Calculated properties

We ran r²SCAN on Pt2ZnBi2 in Immm and found that its ρ_calc is 13.83 g/cm^3, its energy relative to competing phases is 189 meV atom⁻¹, its cohesion energy is 3.71 eV atom⁻¹ and its total DOS at the Fermi energy is 0.50 per eV per atom.

We ran r2SCAN+rVV10 on Rb6Po2S in Pnma and found that its ρ_calc is 4.16 g/cm^3, its energy relative to competing phases is 13 meV atom⁻¹ and its cohesion energy is 2.55 eV atom⁻¹.

We ran PBE on HoZnPO in R-3m and found that its ρ_calc is 6.98 g/cm^3 and its energy relative to competing phases is -24 meV atom⁻¹.

Experiment gives Ge2Sb2Te5 (trigonal, P-3m1) a density of 6.441 g/cm³ (X-ray density). When Ge2Sb2Te5 in P3m1 is calculated with r2SCAN+rVV10, the ρ_calc is 6.28 g/cm^3, the energy relative to competing phases is 10 meV atom⁻¹ and the cohesion energy is 3.00 eV atom⁻¹.